formula	symmetry	system	functional	remark	result	experiment
LaCu2BiO2Se2	P4mm	-	MS-B86bl	-	atomic volume 17.8 Å^3/atom	-
Ti3TaAl2	P-3m1	-	r²SCAN	-	unscreened Drude ħω_p 2.98 eV; minimum principal-axis bare plasma energy ħω_p,min 2.60 eV; lowest plasmon energy 17.38 eV; solar absorptance at zero transmittance 45 %; daylight transmittance of a 10 nm film 21 %; width of the photon-energy range with hyperbolic dispersion 0.00 eV	-
gamma-MoC	P-6m2	-	r2SCAN+rVV10	-	D_calc 8.71 g/cm3; E_hull (compound itself excluded from the hull) -79 meV per atom; cohesion energy 7.04 eV atom⁻¹; electronic DOS g(EF) 0.19 per eV per atom	density = 8.7 g/cm³ (γ, hexagonal)
CuCo3Ni2	Amm2	-	EAM (force field)	-	bulk elastic modulus 168 GPa	-
BaSr4Au2O8	I4/mmm	La-for-Sr substitution, at the chemical potential limit most favorable to the defect	r2SCAN with HSE06 band edges	further charges may be stable	ΔEf(q = +1) with the Fermi energy at the VBM -1.11 eV; ΔEf(q = -1) with the Fermi energy at the VBM 4.50 eV	-
Ba2SrTeO6	R-3	-	HSE06	-	theoretical E_gap 5.38 eV	-
KLaPuCl6	P-31c	-	r2SCAN+U	-	magnetisation μ0M 0.23 T	-
AuSiF6	P-1	at 300 K	r2SCAN+rVV10	-	median group velocity of heat-carrying phonons along the direction of lowest thermal conductivity 1.8 km s⁻¹	-
Na5H4Cl	Immm	-	SevenNet-0 (machine-learned potential)	-	lowest optical-branch frequency at the BZ center (negative for an imaginary mode) 36.75 cm⁻¹	-
Al2CO	I-42d	-	PBEsol	-	elastic stiffness c13 121.4 GPa; elastic stiffness c33 263.8 GPa; elastic stiffness c44 121.1 GPa; Hill-averaged Poisson ratio 0.290	-
kotoite-type Cd3(BO3)2(011) slab	-	outermost layer O, subsurface CdO	r²SCAN	-	shift of the outer O atoms toward the vacuum, relative to the slab midplane -0.19 Å	-
Al4BAs3P2	R3m	-	HSE06	-	theoretical smallest direct gap 1.291 eV; hole effective mass (harmonic mean over directions) 0.286 m0	-
C6H18SSi2	C2/c	at 6 GPa	HSE06+D3	-	unit-cell edge length a 17.22 Å; b 5.021 Å; unit-cell parameter c 10.53 Å; D_calc 1.464 g/cm3; ⟨dNN⟩ 1.180 Å; smallest first-neighbour distance of hydrogen 1.083 Å	-
D019 Fe3Sn(0001) slab	P63/mmc	-	r²SCAN	-	workfunction 4.53 eV	-
V3Mo2Ru(110) slab	P4/mmm	thickness t = 8.5 Å	HSE06	-	theoretical E_gap 0.00 eV	-
TaCo9Al2	P4/mmm	-	r²SCAN	-	Ta spin moment magnitude (with SOC) 0.22 μB; total ms (with SOC) 13.56 μB per formula unit	-
YScO2Te	P21/m	-	r²SCAN	-	modulus of elasticity in shear 38.4 GPa; tensile modulus 101 GPa; lateral contraction ratio ν 0.31; D_calc 5.21 g/cm3; bulk modulus B 88.9 GPa; A^U 3.0	-
MnSe2O5	Pbcn	at 300 K	r2SCAN+U	-	κph ∥ a 2.0 W m-1 K-1; κL,b 1.4 W m-1 K-1; κph ∥ c 1.9 W m-1 K-1	-
ZrOSe	P4/nmm	-	r2SCAN shifted to the HSE06 gap	-	index of refraction at 589 nm for light polarized perpendicular to the c-axis 3.82; refractive index at 589 nm for light polarized along c 3.71	-
Fe2Sb	P4/nmm	-	r²SCAN	-	modulus of elasticity in shear 45.9 GPa; tensile modulus 118 GPa; lateral contraction ratio ν 0.29; D_calc 7.93 g/cm3; bulk modulus B 92.8 GPa; A^U 0.13	-
amorphous B0.42Si0.4Al0.11Zn0.07O1.66	-	-	r2SCAN+rVV10	a learned potential made the glass	high-frequency dielectric constant 2.22; static dielectric constant (electronic + ionic) 4.49	-
LaPdPtIn2	P4/nmm	-	r²SCAN	-	unscreened Drude ħω_p 4.32 eV; minimum principal-axis bare plasma energy ħω_p,min 2.91 eV; lowest plasmon energy 11.51 eV; Q_LSP (−ε′/ε″) at 633 nm 0.39; solar absorptance at zero transmittance 38 %; daylight transmittance of a 10 nm film 38 %	-
AuCuInSn3	P3m1	Bi-for-Sn substitution (site 4 of 6), 1 in every 18 substituted	LDA	doubtful: it includes the strain energy of another functional's geometry	energy of substitution 0.29 eV	-
Cs2KAlCl6	Fm-3m	-	PBEsol	-	lowest optical-branch frequency at the BZ center (negative for an imaginary mode) 13.44 cm⁻¹; one-third of the trace of the high-frequency dielectric tensor 2.786; direction-averaged n(0) 1.669; optical birefringence (extraordinary minus ordinary) 0.000	-
Li2CdI4	P-42m	+2.4% biaxial strain in (001), no Poisson relaxation	B1WC	-	theoretical E_gap 3.62 eV	-
CrMnPt6	P-6m2	-	r²SCAN	-	theoretical E_gap 0.00 eV	-
Sr2BiNbO6	Pn-3	-	r²SCAN	-	theoretical E_gap 2.48 eV	-
ZrNbGe	I4/mmm	-	r²SCAN	-	ωp 4.49 eV; √⟨v_F²⟩ 5.58 ×10⁵ m/s; interconnect figure of merit ρλ 14.5 ×10⁻¹⁶ Ω m²; min. plasma freq. 3.55 eV; maximum plasma frequency 4.89 eV; resistivity × MFP along the best axis 12.8 ×10⁻¹⁶ Ω m²	-
Ba2IrTaO6	Fm-3m	-	r²SCAN	-	bulk modulus divided by modulus of rigidity 1.95; longitudinal sound velocity 5.86 km s⁻¹; transverse wave speed cT 3.23 km s⁻¹; Debye-averaged speed of sound 3.60 km s⁻¹; T_Debye 452 K; minimum lattice thermal conductivity κ_min 1.2 W m-1 K-1	-
YAgTe2	C2/m	-	PBEsol	-	lowest optical-branch frequency at the BZ center (negative for an imaginary mode) 46.12 cm⁻¹	-
junction between SrSn0.5Ti0.5O3 and KTaO3 on SrTiO3(001)	-	-	a dielectric-dependent hybrid with spin–orbit coupling	this method failed a lab check: barrier for electrons	CBM of the second layer relative to the first layer -1.33 eV	-
CaMg2Se3	I4/mmm	-	r2SCAN+rVV10	the crystal is unstable	ΔE for loss of solid elemental Se 2.82 eV per Se atom	-